Simulation summary

Compound; Symmetry; Functional; Remark; Result
triclinic F16 La16 Ni7 O24 V1; P1, #1; r2SCAN+U; the magnetic order is undecided; total spin moment 1.00 μB per formula unit
orthorhombic Na1 O4 V2; Cmcm, #63; r²SCAN; -; magnetic moment per formula unit 0.00 μB
L12 PtFe3; Pm-3m; GGA-PBE; -; magnetic moment 8.51 μB/formula unit
triclinic Ag3 Ga1 O5 Si1; P1, #1; r²SCAN; -; net moment per formula unit 0.00 μB
cubic Be1 Cu2 O4; Fd-3m, #227; r²SCAN; -; net moment per formula unit 4.00 μB
rhombohedral Al2 Bi1 O6 Ru1; R3, #146; GGA-PBE; another spin order may be lower; total magnetic moment 1.00 μB/formula unit
monoclinic Cd1 O5 Se2; C2/c, #15; r²SCAN; -; magnetic moment 0.00 μB per formula unit
cubic Ac1 K4 Np3 O12; Im-3m, #229; r²SCAN; -; magnetic moment 0.00 μB/formula unit
Nd2TeS2; P-3m1; r2SCAN+rVV10; 4f moments left out; magnetic moment per formula unit 0.00 μB
NaPa(AsO4)2; I-4m2; r²SCAN; -; magnetic moment 0.00 μB/formula unit
Pb2TeSe; R-3m; r2SCAN+rVV10; -; total magnetic moment 0.00 μB per formula unit
orthorhombic As2 Ba2 Zn1; Ibam, #72; HSE; -; total spin moment 0.00 μB/formula unit
hexagonal tricobalt nitride; -; PBEsol+SOC; other calculations of this phase find no net moment; total magnetic moment 2.69 μB per formula unit
orthorhombic Al2 Ru1 Si1; Cmcm, #63; r²SCAN; -; total spin moment per formula unit 0.00 μB
γ-gallium selenide; -; vdW-DF-cx; -; total spin moment 0.00 μB/formula unit
rhombohedral Li1 O3 Pa1; R-3m, #166; r2SCAN+rVV10; -; magnetic moment 0.00 μB per formula unit